DFT results

C16H13IN2S (space group P-1)
functional: r²SCAN+rVV10
energy separation ΔE to the next valence band: 0.02 eV

AuScS2 (space group C2/m)
functional: r2SCAN
energy separation ΔE to the next valence band: 0.23 eV

potassium scandium chromium oxide (KScCr2O8) (space group P-3m1, No. 164)
functional: r2SCAN
energy separation ΔE to the next valence band: 0.09 eV

C6H13NO4 (space group P2/c, No. 13)
functional: r²SCAN+rVV10
energy separation ΔE to the next valence band: 0.00 eV

cesium mercury iodide (CsHg4I) (space group F-43m, No. 216)
functional: r2SCAN
energy separation ΔE to the next valence band: 0.00 eV

NaHfO(AsO4) (space group C2/c, No. 15)
functional: r2SCAN
energy separation ΔE to the next valence band: 0.17 eV

thallium aluminum vanadium oxide (TlAlV2O8) (space group C2/m, No. 12)
functional: r2SCAN
energy separation ΔE to the next valence band: 0.31 eV

Ba4BiAsBr2 (space group P2/m, No. 10)
functional: r²SCAN+rVV10
energy separation ΔE to the next valence band: 0.18 eV

NbH10C4OS2Cl3 (space group P1, No. 1)
functional: r²SCAN+rVV10
energy separation ΔE to the next valence band: 0.51 eV

barium magnesium fluoride (Ba2MgF6) (space group P-3m1, No. 164)
functional: r2SCAN
energy separation ΔE to the next valence band: 0.11 eV

vanadium cobalt arsenide (V4Co5As5) (space group I-4, No. 82)
functional: r2SCAN
energy separation ΔE to the next valence band: 0.00 eV

IrPTe (space group Pmn21, No. 31)
functional: r2SCAN
energy separation ΔE to the next valence band: 0.73 eV

zirconium titanate (space group P1, No. 1)
functional: r2SCAN
energy separation ΔE to the next valence band: 0.08 eV

Rb2IrH7 (space group C2/c)
functional: r2SCAN
energy separation ΔE to the next valence band: 0.00 eV

RbC2AsO6 (space group C2/c, No. 15)
functional: r2SCAN
energy separation ΔE to the next valence band: 0.00 eV

Ca4PS2Br (space group P2/m, No. 10)
functional: r2SCAN
energy separation ΔE to the next valence band: 0.34 eV